Computed values

At the r2SCAN+rVV10 level, Si2TeSe2 [Cc, no. 9] shows a unit cell volume (20 atoms) of 659.2 Å³.

At the PET-OMat-S (machine-learned potential) level, Ta2Mo4RuIr [Pmmm, no. 47] shows a volume of the unit cell of 128.5 Å³ and a number of formula units Z of 1.

At the HSE03 level, Au2AgZn [P4/mmm] shows a unit cell volume of 67.09 Å³, a number of atoms in the cell of 4 and a volume per atom of 16.77 Å³.

According to r2SCAN+rVV10, spinel cadmium indium selenide has a cell volume of 1476 Å³ and a number of atoms in the cell of 56.

According to PBEsol, Fe7Ni2 [P-3m1, no. 164] has a volume of the unit cell of 100.1 Å³ and a number of formula units Z of 1.

At the r²SCAN level, Tl2BaCd2O4 [C2/m, no. 12] shows a volume of the unit cell of 364.9 Å³ and a number of formula units Z of 2.

At the MS0 level, AgBiTe2 [P4/mmm] shows a unit cell volume of 115.6 Å³ and a number of atoms in the cell of 4.

At the PBEsol level, K2ZrTaS6 [Fm-3m, no. 225] shows a unit cell volume (Z = 4) of 940.5 Å³ and a volume per atom of 23.51 Å³.

At the PBEsol level, RuSn2 [I4/mcm, no. 140] shows a cell volume (Z = 4) of 230.7 Å³ and a volume per atom of 19.23 Å³.

At the r²SCAN level, NbCd3 [Pm-3m, no. 221] shows a unit cell volume (Z = 1) of 78.11 Å³.

At the rigid-ion Morse (force field) level, GeSiO4 [Pmn2_1, no. 31] shows a conventional cell volume (12 atoms) of 106.4 Å³.

At the PBEsol level, aluminum diboride [P6/mmm, no. 191] shows a conventional cell volume (Z = 1) of 25.40 Å³.

According to r²SCAN, BaSrGe2O6 [P4/mmm, no. 123] has a conventional cell volume (10 atoms) of 115.0 Å³ and a volume per atom of 11.50 Å³.

According to r²SCAN, Ba5In3HfTa3O18 [P-1] has a cell volume V of 852.0 Å³ and a number of atoms in the cell of 60.

According to r²SCAN, CeIrB [P2_12_12_1, no. 19] has a conventional cell volume of 200.6 Å³, a number of atoms in the cell of 12 and a volume per atom of 16.72 Å³.

According to HSE06, SrCaTi2O6 [R3, no. 146] has a unit-cell volume (hexagonal axes) of 348.0 Å³ and a number of formula units Z of 3.